Calculated properties

At the r2SCAN meta-GGA level, tetragonal Pt12Zn3Ge in P4/mmm, no. 123 shows an unscreened Drude plasma frequency ħω_p of 4.54 eV, a lowest principal unscreened plasma frequency of 3.80 eV, a −ε1/ε2 at 633 nm of 0.03, a fraction of incident sunlight absorbed by an opaque specimen of 36 %, a luminous transmittance of a 10 nm thick film of 13 % and a spectral width of the hyperbolic regime of 0.00 eV.

At the r2SCAN meta-GGA level, orthorhombic Zr3ZnAl in Cmcm, no. 63 shows an unscreened Drude plasma frequency ħω_p of 2.63 eV, a lowest principal unscreened plasma frequency of 1.55 eV, a lowest-energy plasmon of 15.67 eV, a fraction of incident sunlight absorbed by an opaque specimen of 42 %, a luminous transmittance of a 10 nm thick film of 15 % and a spectral width of the hyperbolic regime of 0.00 eV.

According to r2SCAN meta-GGA, rhombohedral Nb3Mo3Al2 in R32, no. 155 has an unscreened Drude plasma frequency ħω_p of 2.94 eV, a lowest-energy plasmon of 20.28 eV, a fraction of incident sunlight absorbed by an opaque specimen of 38 %, a luminous transmittance of a 10 nm thick film of 17 %, a spectral width of the hyperbolic regime of 0.00 eV and a mean imaginary part of the interband dielectric function from 800 to 2500 nm of 57.

At the r2SCAN meta-GGA level, Y3Ag2Al4 in C2/m shows an unscreened Drude plasma frequency ħω_p of 3.38 eV, a lowest principal unscreened plasma frequency of 2.89 eV, a lowest-energy plasmon of 12.96 eV, a −ε1/ε2 at 633 nm of 0.26, a fraction of incident sunlight absorbed by an opaque specimen of 44 % and a luminous transmittance of a 10 nm thick film of 36 %.

At the r2SCAN meta-GGA level, Ti3P in I-4 shows an unscreened Drude plasma frequency ħω_p of 1.43 eV, a lowest principal unscreened plasma frequency of 1.29 eV, a lowest-energy plasmon of 19.06 eV, a −ε1/ε2 at 633 nm of 0.04, a fraction of incident sunlight absorbed by an opaque specimen of 42 % and a luminous transmittance of a 10 nm thick film of 23 %.

At the r2SCAN meta-GGA level, cubic Nb2WMn in Fm-3m, no. 225 shows an unscreened Drude plasma frequency ħω_p of 5.04 eV, a lowest-energy plasmon of 22.10 eV, a −ε1/ε2 at 633 nm of 0.30, a fraction of incident sunlight absorbed by an opaque specimen of 34 %, a luminous transmittance of a 10 nm thick film of 15 % and a mean imaginary part of the interband dielectric function from 800 to 2500 nm of 60.

At the r2SCAN meta-GGA level, HfFe3B2 in P6/mmm shows an unscreened Drude plasma frequency ħω_p of 5.06 eV, a lowest principal unscreened plasma frequency of 3.85 eV, a lowest-energy plasmon of 20.95 eV, a −ε1/ε2 at 633 nm of 0.02, a fraction of incident sunlight absorbed by an opaque specimen of 40 % and a luminous transmittance of a 10 nm thick film of 22 %.

According to r2SCAN+rVV10, Sr2AgAu4Sb3 in P-4m2 has an unscreened Drude plasma frequency ħω_p of 3.74 eV, a lowest principal unscreened plasma frequency of 3.18 eV, a lowest-energy plasmon of 11.98 eV, a fraction of incident sunlight absorbed by an opaque specimen of 48 %, a luminous transmittance of a 10 nm thick film of 26 % and a spectral width of the hyperbolic regime of 0.00 eV.

According to r2SCAN meta-GGA, monoclinic Pd8BiP2 in C2/m, no. 12 has an unscreened Drude plasma frequency ħω_p of 3.99 eV, a lowest principal unscreened plasma frequency of 3.32 eV, a lowest-energy plasmon of 16.82 eV, a −ε1/ε2 at 633 nm of 0.15, a fraction of incident sunlight absorbed by an opaque specimen of 41 % and a luminous transmittance of a 10 nm thick film of 29 %.

At the r2SCAN meta-GGA level, tetragonal YRh2Zn4 in P42/mnm, no. 136 shows an unscreened Drude plasma frequency ħω_p of 5.12 eV, a lowest principal unscreened plasma frequency of 4.54 eV, a lowest-energy plasmon of 5.89 eV, a −ε1/ε2 at 633 nm of 0.32, a fraction of incident sunlight absorbed by an opaque specimen of 36 % and a luminous transmittance of a 10 nm thick film of 23 %.

At the r2SCAN meta-GGA level, orthorhombic Co2SnP in Pmmn, no. 59 shows an unscreened Drude plasma frequency ħω_p of 4.11 eV, a lowest principal unscreened plasma frequency of 3.65 eV, a lowest-energy plasmon of 19.46 eV, a fraction of incident sunlight absorbed by an opaque specimen of 47 %, a luminous transmittance of a 10 nm thick film of 32 % and a spectral width of the hyperbolic regime of 0.00 eV.

At the r2SCAN meta-GGA level, tetragonal MgZrNi2 in P4/mmm, no. 123 shows an unscreened Drude plasma frequency ħω_p of 5.51 eV, a lowest principal unscreened plasma frequency of 5.42 eV, a lowest-energy plasmon of 13.66 eV, a fraction of incident sunlight absorbed by an opaque specimen of 42 %, a luminous transmittance of a 10 nm thick film of 33 % and a spectral width of the hyperbolic regime of 0.00 eV.

At the r2SCAN meta-GGA level, monoclinic Ca8AgGa2 in C2/m, no. 12 shows an unscreened Drude plasma frequency ħω_p of 1.84 eV, a lowest principal unscreened plasma frequency of 1.52 eV, a lowest-energy plasmon of 10.24 eV, a −ε1/ε2 at 633 nm of 0.46, a fraction of incident sunlight absorbed by an opaque specimen of 41 % and a luminous transmittance of a 10 nm thick film of 37 %.

At the r2SCAN meta-GGA level, orthorhombic Pd5AuSn4 in Immm, no. 71 shows an unscreened Drude plasma frequency ħω_p of 5.46 eV, a lowest principal unscreened plasma frequency of 4.32 eV, a lowest-energy plasmon of 9.98 eV, a −ε1/ε2 at 633 nm of 0.60, a fraction of incident sunlight absorbed by an opaque specimen of 32 % and a luminous transmittance of a 10 nm thick film of 30 %.

At the r2SCAN meta-GGA level, monoclinic InGa2Al2 in C2/m, no. 12 shows an unscreened Drude plasma frequency ħω_p of 6.46 eV, a lowest principal unscreened plasma frequency of 5.23 eV, a lowest-energy plasmon of 13.33 eV, a −ε1/ε2 at 633 nm of 0.58, a fraction of incident sunlight absorbed by an opaque specimen of 24 % and a luminous transmittance of a 10 nm thick film of 7 %.

According to r2SCAN meta-GGA, hexagonal CaMgAg4 in P6/mmm, no. 191 has an unscreened Drude plasma frequency ħω_p of 7.10 eV, a lowest principal unscreened plasma frequency of 5.64 eV, a lowest-energy plasmon of 8.37 eV, a −ε1/ε2 at 633 nm of 2.1, a fraction of incident sunlight absorbed by an opaque specimen of 17 % and a luminous transmittance of a 10 nm thick film of 41 %.

At the r2SCAN meta-GGA level, tetragonal Ta4BP in P4/mcc, no. 124 shows an unscreened Drude plasma frequency ħω_p of 3.73 eV, a lowest principal unscreened plasma frequency of 3.34 eV, a lowest-energy plasmon of 22.44 eV, a fraction of incident sunlight absorbed by an opaque specimen of 42 %, a luminous transmittance of a 10 nm thick film of 20 % and a spectral width of the hyperbolic regime of 0.00 eV.

At the r2SCAN meta-GGA level, HfNiB4 in Pbam shows an unscreened Drude plasma frequency ħω_p of 3.09 eV, a lowest principal unscreened plasma frequency of 2.68 eV, a lowest-energy plasmon of 22.17 eV, a fraction of incident sunlight absorbed by an opaque specimen of 48 %, a luminous transmittance of a 10 nm thick film of 33 % and a spectral width of the hyperbolic regime of 0.00 eV.

According to r2SCAN meta-GGA, Sm3Os in Pnma has an unscreened Drude plasma frequency ħω_p of 2.05 eV, a lowest principal unscreened plasma frequency of 1.94 eV, a lowest-energy plasmon of 12.88 eV, a fraction of incident sunlight absorbed by an opaque specimen of 42 %, a luminous transmittance of a 10 nm thick film of 20 % and a spectral width of the hyperbolic regime of 0.00 eV.

According to r2SCAN meta-GGA, ThSi2-type GdSi2 has an unscreened Drude plasma frequency ħω_p of 4.73 eV, a lowest principal unscreened plasma frequency of 4.33 eV, a lowest-energy plasmon of 15.99 eV, a −ε1/ε2 at 633 nm of 0.51, a fraction of incident sunlight absorbed by an opaque specimen of 34 % and a luminous transmittance of a 10 nm thick film of 27 %.

According to r2SCAN meta-GGA, orthorhombic Sr3Cu2In9 in Immm, no. 71 has an unscreened Drude plasma frequency ħω_p of 4.20 eV, a lowest principal unscreened plasma frequency of 3.69 eV, a lowest-energy plasmon of 11.27 eV, a −ε1/ε2 at 633 nm of 0.14, a fraction of incident sunlight absorbed by an opaque specimen of 35 % and a luminous transmittance of a 10 nm thick film of 18 %.

According to r2SCAN meta-GGA, monoclinic PtCu4Si in C2/m, no. 12 has an unscreened Drude plasma frequency ħω_p of 6.30 eV, a lowest principal unscreened plasma frequency of 5.55 eV, a lowest-energy plasmon of 17.45 eV, a −ε1/ε2 at 633 nm of 0.82, a fraction of incident sunlight absorbed by an opaque specimen of 31 % and a luminous transmittance of a 10 nm thick film of 36 %.

At the r2SCAN meta-GGA level, tetragonal BaIr4Si4 in I4/m, no. 87 shows an unscreened Drude plasma frequency ħω_p of 3.11 eV, a lowest principal unscreened plasma frequency of 1.73 eV, a lowest-energy plasmon of 14.17 eV, a fraction of incident sunlight absorbed by an opaque specimen of 49 %, a luminous transmittance of a 10 nm thick film of 27 % and a spectral width of the hyperbolic regime of 0.03 eV.

At the r2SCAN meta-GGA level, orthorhombic Pd4CuGa in Cmmm, no. 65 shows an unscreened Drude plasma frequency ħω_p of 5.66 eV, a lowest principal unscreened plasma frequency of 4.92 eV, a −ε1/ε2 at 633 nm of 0.60, a fraction of incident sunlight absorbed by an opaque specimen of 34 %, a luminous transmittance of a 10 nm thick film of 30 % and a spectral width of the hyperbolic regime of 0.00 eV.

According to r2SCAN meta-GGA, cubic La4NiIn12 in Im-3m, no. 229 has an unscreened Drude plasma frequency ħω_p of 3.16 eV, a lowest-energy plasmon of 11.91 eV, a −ε1/ε2 at 633 nm of 0.55, a fraction of incident sunlight absorbed by an opaque specimen of 32 %, a luminous transmittance of a 10 nm thick film of 20 % and a mean imaginary part of the interband dielectric function from 800 to 2500 nm of 55.

At the r2SCAN meta-GGA level, monoclinic Ba3Mg2In4 in C2/m, no. 12 shows an unscreened Drude plasma frequency ħω_p of 2.34 eV, a lowest principal unscreened plasma frequency of 1.78 eV, a lowest-energy plasmon of 10.05 eV, a −ε1/ε2 at 633 nm of 0.15, a fraction of incident sunlight absorbed by an opaque specimen of 47 % and a luminous transmittance of a 10 nm thick film of 31 %.

According to r2SCAN meta-GGA, LaAu5Al2 in Immm has an unscreened Drude plasma frequency ħω_p of 4.88 eV, a lowest principal unscreened plasma frequency of 4.47 eV, a lowest-energy plasmon of 10.58 eV, a −ε1/ε2 at 633 nm of 0.93, a fraction of incident sunlight absorbed by an opaque specimen of 32 % and a luminous transmittance of a 10 nm thick film of 31 %.

At the r2SCAN meta-GGA level, orthorhombic Sc6Pt5 in Immm, no. 71 shows an unscreened Drude plasma frequency ħω_p of 3.72 eV, a lowest principal unscreened plasma frequency of 2.65 eV, a lowest-energy plasmon of 12.01 eV, a −ε1/ε2 at 633 nm of 0.72, a fraction of incident sunlight absorbed by an opaque specimen of 40 % and a luminous transmittance of a 10 nm thick film of 49 %.

According to r2SCAN meta-GGA, tetragonal La2MgNi4Ge3 in P-4m2, no. 115 has an unscreened Drude plasma frequency ħω_p of 3.65 eV, a lowest principal unscreened plasma frequency of 2.74 eV, a lowest-energy plasmon of 14.70 eV, a −ε1/ε2 at 633 nm of 0.07, a fraction of incident sunlight absorbed by an opaque specimen of 43 % and a luminous transmittance of a 10 nm thick film of 31 %.

At the r2SCAN meta-GGA level, monoclinic Sc5O5N in C2/m, no. 12 shows an unscreened Drude plasma frequency ħω_p of 4.27 eV, a lowest principal unscreened plasma frequency of 3.59 eV, a lowest-energy plasmon of 2.40 eV, a spectral width of the transmission window above the plasmon of 1.78 eV, a −ε1/ε2 at 633 nm of 0.99 and a fraction of incident sunlight absorbed by an opaque specimen of 47 %.

According to r2SCAN meta-GGA, BaMg2Ge in P4/nmm has an unscreened Drude plasma frequency ħω_p of 2.59 eV, a lowest principal unscreened plasma frequency of 1.06 eV, a lowest-energy plasmon of 10.96 eV, a fraction of incident sunlight absorbed by an opaque specimen of 50 %, a luminous transmittance of a 10 nm thick film of 22 % and a spectral width of the hyperbolic regime of 0.07 eV.

At the r2SCAN meta-GGA level, tetragonal La2Pd4InAs3 in P-4m2, no. 115 shows an unscreened Drude plasma frequency ħω_p of 3.31 eV, a lowest principal unscreened plasma frequency of 2.61 eV, a lowest-energy plasmon of 13.00 eV, a fraction of incident sunlight absorbed by an opaque specimen of 48 %, a luminous transmittance of a 10 nm thick film of 30 % and a spectral width of the hyperbolic regime of 0.00 eV.